Calculated properties

r2SCAN+rVV10 gives BaCN2 (R3c) a volume of the conventional unit cell (hexagonal axes) of 1393 Å³ and a number of atoms in the cell of 72.
r2SCAN+rVV10 predicts that rock-salt TiC has a cell volume V (8 atoms) of 80.64 Å³ and a volume per atom of 10.08 Å³.
PET-OMAD-S (machine-learned potential) predicts that ordered Hf0.5Zr0.5SiSe (No. 99) (remark: doubtful: it relaxed to a cell whose proportions differ from the given one's by over 8%) has a unit cell volume of 106.7 Å³, a number of atoms in the cell of 6 and a volume per atom of 17.78 Å³.
PBE gives PdNiSi2 (No. 31) a volume of the unit cell of 109.7 Å³ and a number of formula units Z of 2.
TM gives PdNi2Ga (No. 123) a cell volume V (Z = 1) of 48.85 Å³.
r2SCAN gives Na2GaAlSi2O8 (No. 81) a unit-cell volume of 188.2 Å³ and a number of formula units Z of 1.
PBE predicts that AgPb2Br5 (C2/c) has a unit cell volume of 987.5 Å³ and a number of formula units Z of 4.
PBEsol gives YIn4P5 (No. 119) a volume of the conventional unit cell (Z = 2) of 527.8 Å³.
r2SCAN+rVV10 predicts that Ba5H2Se3F10 (No. 1) has a cell volume V of 363.0 Å³, a number of formula units Z of 1 and a volume per atom of 18.15 Å³.
r2SCAN gives Sr2ZnNpS5 (Cmc21) a volume of the conventional unit cell of 868.0 Å³, a number of atoms in the cell of 36 and a volume per atom of 24.11 Å³.
r2SCAN+rVV10 gives MgNb2O4 (Pnnm) a unit cell volume (Z = 2) of 154.7 Å³.
PBE predicts that SiGe7 (No. 25) has a unit cell volume of 187.7 Å³ and a number of formula units Z of 1.